tetragonal Ag2 S2 Sr1 in I4/mmm by BEEF-vdW → calculated energy band gap 0.73 eV
orthorhombic Mg1 Pb1 Se2 in Pmmn by HSE06 → calculated energy band gap 1.54 eV
trigonal Cr2 Cs1 O8 Pd1 in P-3 by HSE06 → calculated energy band gap 1.74 eV
tetragonal Rh1 Sn2 in I4/mcm, (110)-plane biaxial strain: +3% by HSE12s → calculated energy band gap 0.00 eV [expt.: unstrained Rh1 Sn2 (C16, I4/mcm): band gap = 0 eV (a metal, no gap)]
InAlO3 in R3c, -3% biaxial strain in the (10-10) plane, other dimensions held by PBEsol → calculated energy band gap 2.62 eV
β-tungsten oxide (W10O29), applied [001]–[010] shear of +2.4% by HSE06 (remark: doubtful: the cell isn't fully relaxed) → calculated energy band gap 0.00 eV
Cd8SnGe7P16 in I-4 by r²SCANh → calculated energy band gap 1.70 eV
tetragonal As4 Cd2 Ge1 Si1 in I-4, at 3 gigapascals by HISS → calculated energy band gap 1.70 eV
tetragonal Nb1 V5 W4 in P4/mmm by r²SCAN → calculated energy band gap 0.00 eV
trigonal Al1 Ba1 Ge2 In1 in P3m1 by r²SCAN+SOC → calculated energy band gap 0.00 eV
monoclinic Ag1 Li2 Pa1 Se4 in P2/m by HSE06 → calculated energy band gap 1.12 eV
orthorhombic C3 Ca3 Se1 in Cmmm by rSCAN → calculated energy band gap 0.54 eV
TlSe-type InGaSe2 in I4/mcm by HSE06 → calculated energy band gap 0.00 eV
cubic Al1 O6 Sr2 V1 in Fm-3m by HSEsol → calculated energy band gap 2.57 eV
triclinic O12 Ti3 Y4 in P-1 by HSE06 → calculated energy band gap 4.47 eV
monoclinic Al1 Li2 S3 Se1 Y1 in Pm by evGW0@r²SCAN → calculated energy band gap 2.74 eV